{"compound": "zincblende ZnTe", "method": "r2SCAN+rVV10", "unit cell volume (Z = 4) [Å³]": 225.7}
{"compound": "Nb₅In", "space_group": "P4/mmm, No. 123", "method": "N12", "volume of the conventional unit cell (Z = 1) [Å³]": 109.5}
{"compound": "Co₃Pd₂Ni₂", "space_group": "R3m, No. 160", "method": "EAM (force field)", "volume of the unit cell (hexagonal axes) [Å³]": 259.8, "number of formula units Z": 3, "volume per atom [Å³]": 12.37}
{"compound": "CsRb₃Ir₂Sb₄", "space_group": "Amm2, No. 38", "method": "PBEsol", "cell volume V [Å³]": 755.5, "number of atoms in the cell": 20, "volume per atom [Å³]": 37.78}
{"compound": "FeCr(BO₃)₂", "space_group": "P2₁/c, No. 14", "method": "r2SCAN+U", "volume of the unit cell [Å³]": 176.8, "number of formula units Z": 2}
{"compound": "In6Se5S", "space_group": "Cm", "method": "PBE+D3(BJ)", "volume of the conventional unit cell [Å³]": 691.7, "number of atoms in the cell": 24}
{"compound": "Ru2GeGa", "space_group": "P4/mmm", "method": "HSE06", "cell volume V [Å³]": 53.48, "number of atoms in the cell": 4}
{"compound": "NbVAu₂", "space_group": "P4/mmm, No. 123", "method": "HISS", "unit cell volume (4 atoms) [Å³]": 65.02, "volume per atom [Å³]": 16.25}
{"compound": "ScNbRu₂", "space_group": "Fm3̄m, No. 225", "method": "PBE", "unit cell volume [Å³]": 257.8, "number of atoms in the cell": 16, "volume per atom [Å³]": 16.11}
{"compound": "C₁₆H₂₈CuN₂O₂", "space_group": "C2/c, No. 15", "method": "r2SCAN+D3(BJ)", "volume of the conventional unit cell (196 atoms) [Å³]": 1684}
{"compound": "TiMn7In", "space_group": "Imm2", "method": "PBEsol", "remark": "doubtful", "conventional cell volume [Å³]": 220.4, "number of formula units Z": 2}
{"compound": "Ca₄PtAg₃", "space_group": "P4/mmm, No. 123", "method": "r2SCAN", "unit-cell volume [Å³]": 190.8, "number of formula units Z": 1, "volume per atom [Å³]": 23.85}